{"compound": "ThRhSn", "space_group": "P-62m", "method": "r2SCAN", "energy of formation [eV/atom]": -0.98}